At the r²SCAN level, NpIn₃ (space group Pm3̄m) shows an E_above_hull of 0.0 meV/atom, a density of states at the Fermi energy of 0.54 per eV per atom, a Sommerfeld constant without mass enhancement of 5.04 mJ/(mol K²), a ρ of 9.68 g/cm^3 and a ΔEf with SOC of -0.357 eV atom⁻¹.
At the r2SCAN+DMFT at 600 K level, KTiO₂ (space group R3̄m) (double counting: following, bands: r2scan, kelvin: 600) shows a relative DMFT spectral weight of the magnetic ions at the poorer gap edge (taken as 0 for no gap or a gap set by a wide band) of 0.00 % and an electronic heat capacity coefficient by DMFT of 19.6 mJ/(mol K²).
At the r²SCAN level, Zr₂Ti (space group Cmcm) shows an E_above_hull of 48 meV/atom, a cohesive energy of 5.31 eV atom⁻¹, a density of states at the Fermi energy of 0.91 per eV per atom, a Sommerfeld constant without mass enhancement of 6.42 mJ/(mol K²) and a ρ of 5.93 g/cm^3.
According to r²SCAN, CeMgAg (space group P6̄2m) has an E_above_hull of 0.0 meV/atom, a cohesive energy of 3.05 eV atom⁻¹, a density of states at the Fermi energy of 0.87 per eV per atom, a Sommerfeld constant without mass enhancement of 6.15 mJ/(mol K²) and a ρ of 5.89 g/cm^3.
According to r2SCAN+rVV10, FrBaSbS4 (space group P21/m) has a constant-volume heat capacity (Cv, 50 K) of 76.3 J/(mol K), a constant-volume heat capacity (Cv, 100 K) of 118.3 J/(mol K), a constant-volume heat capacity (Cv, 200 K) of 151.2 J/(mol K), a constant-volume heat capacity (Cv, 298 K) of 162.4 J/(mol K), a constant-volume heat capacity (Cv, 600 K) of 171.5 J/(mol K) and a constant-volume heat capacity (Cv, 1000 K) of 173.6 J/(mol K).
At the r²SCAN level, Ti₂Te (space group I4/mmm) shows an E_above_hull of 139 meV/atom, a cohesive energy of 4.33 eV atom⁻¹, a density of states at the Fermi energy of 0.65 per eV per atom, a Sommerfeld constant without mass enhancement of 4.62 mJ/(mol K²), a ρ of 6.78 g/cm^3 and a ΔEf with SOC of -0.444 eV atom⁻¹.
At the r²SCAN level, Ca₂Mg₂As₂O (space group I4/mmm) shows a lattice vibrational entropy at 50 K of 10.5 J/(mol K), a lattice vibrational entropy at 100 K of 50.4 J/(mol K), a lattice vibrational entropy at 200 K of 130.2 J/(mol K), a lattice vibrational entropy at 298 K of 189.7 J/(mol K), a lattice vibrational entropy at 600 K of 305.2 J/(mol K) and a lattice vibrational entropy at 1000 K of 392.7 J/(mol K).
According to PBEsol+DMFT, Ni₂B (dinickel boride) (space group I4/mcm) (under uniaxial strain of -2.4% in the [001] direction) has a γ of 5.868 mJ/(mol K²).